formula	symmetry	case	theory	remark	result
Mn2FeGe	P4/mmm	-	RPA@PBEsol	doubtful: it includes the strain energy of another functional's geometry	formation energy per atom -0.11 eV/atom
rhombohedral Ca3Au8Sn	R3m	-	r2SCAN	-	Ca 3d projected DOS at the Fermi level (states/eV per Ca atom) 0.22; Au 5d projected DOS at the Fermi level (states/eV per Au atom) 0.067; Sn 5s projected DOS at the Fermi level (states/eV per Sn atom) 0.073; Sn 5p projected DOS at the Fermi level (states/eV per Sn atom) 0.52
MnRh2	C2/m	-	r2SCAN+rVV10	not the ground state	magnetic moment 1.18 μ_B/atom
hexagonal MgAl5	P-6m2	-	r2SCAN	-	Al 3p projected DOS at the Fermi level (states/eV per Al atom) 0.24
tetragonal Ba2HfVO6	I4/mmm	-	r2SCAN+U shifted to the HSE06 gap	-	ordinary refractive index at 589 nm 2.18; refractive index n_c at 589 nm 2.30
K3VO2(SO4)2	P21	-	r2SCAN	-	electron occupation of the 3p subshell per potassium atom 6.0; occupied K 3p band centre relative to the VBM -10.76 eV; electron occupation of the 3d subshell per vanadium atom 3.0; occupied V 3d band centre relative to the VBM -2.61 eV; electron occupation of the 3p subshell per sulfur atom 1.2; occupied S 3p band centre relative to the VBM -5.89 eV
tetragonal Zr3Au2In	P4/mmm	+1% uniaxial strain along [001]	LDA	-	cell volume per atom 19.3 A^3/atom
KCoBr4	Fddd	-	r2SCAN+U+rVV10	-	mean Bader basin volume V_Bader of K 21.1 Å³; mean Bader basin volume V_Bader of Co 12.6 Å³; mean Bader basin volume V_Bader of Br 41.4 Å³
β-Ga2O3	C2/m	Fe on Ga's site next to interstitial Li	HSE06	-	association energy (positive means attraction) for (Fe_Ga–Li_i)^2+ formed from Fe_Ga^1+ + Li_i^1+ -0.29 eV; association energy (positive means attraction) for (Fe_Ga–Li_i)^1+ formed from Fe_Ga^0 + Li_i^1+ 0.03 eV; association energy (positive means attraction) for (Fe_Ga–Li_i)^0 formed from Fe_Ga^1- + Li_i^1+ 0.71 eV
tetragonal Na5Gd4Si4O16F	I-4	at 300 K	r2SCAN	-	phonon frequency below which 50% of the heat is carried 53 cm⁻¹; phonon frequency below which 90% of the heat is carried 240 cm⁻¹
(111)-oriented orthorhombic ThRu2B2 surface	Fddd	-	PBEsol	-	surface energy σ 2.06 J m-2
AgTaO3	R-3c	Sr on Ag's site	r2SCAN with HSE06 band edges	further charges may be stable	(0/1+) thermodynamic transition level above the valence band edge 3.37 eV; (0/1+) thermodynamic transition level below the conduction band edge 0.00 eV
triclinic NbSe2Cl2	P-1	hole-type charge carriers	HSE06+SOC	-	600 K Seebeck coefficient when doped to 1e+18 carriers per cubic centimeter 717 uV/K; 600 K Seebeck coefficient when doped to 1e+19 carriers per cubic centimeter 518 uV/K; 600 K Seebeck coefficient when doped to 1e+20 carriers per cubic centimeter 321 uV/K; 600 K Seebeck coefficient when doped to 1e+21 carriers per cubic centimeter 126 uV/K
orthorhombic dicalcium silicide	-	-	diffusion Monte Carlo on cohesion (with LDA's fixed nodes)	-	E_coh (DMC) 3.27 eV/atom
tetragonal Tl2ZnGeTe4	I-42m	-	HSE06	-	computed electronic band gap 0.70 eV
orthorhombic LaRhO3(001)/cubic Cu3TaSe4(110)	-	-	r2SCAN+rVV10	-	work of separation W_sep 1.39 J m-2; minimum distance across the interface d_min 1.89 Å; interfacial dipole energy -0.45 eV